First-principles data

MnNi$_{2}$ [I4$_{1}$/amd, tetragonal]
functional: r2SCAN
bare conduction-electron plasma energy E$_{p}$: 5.31 eV
minimum Drude plasma frequency over polarization directions: 4.83 eV
lowest bulk plasmon energy: 12.05 eV
localized surface plasmon resonance quality factor −ε$_{1}$/ε$_{2}$ at 633 nm: 0.07
fraction of incident sunlight absorbed by an opaque specimen: 39 %
T$_{vis}$ of a 10 nm film: 20 %

NaBeAsO$_{4}$ [I$\bar{4}$, tetragonal]
functional: r2SCAN
mean Bader atomic volume of sodium: 8.6 Å³
mean Bader atomic volume of beryllium: 1.4 Å³
mean Bader atomic volume of arsenic: 7.6 Å³
mean Bader atomic volume of oxygen: 16.6 Å³

Rb$_{3}$TlCu$_{2}$F$_{9}$ [P$\bar{3}$m1, trigonal]
functional: HSE06
max abs(m) in Cu atomic spheres: 0.83 μ_B

TiTaNbC$_{3}$ [P4mm, tetragonal]
functional: PBEsol
elastic modulus C$_{33}$: 685.2 GPa
elastic modulus C$_{44}$: 181.0 GPa
Poisson's ratio ν$_{H}$ in the Hill approximation: 0.217
isotropic aggregate V$_{P}$: 8.035 km/s
polycrystalline shear wave velocity: 4.828 km/s
Debye temperature from elastic constants: 722.4 K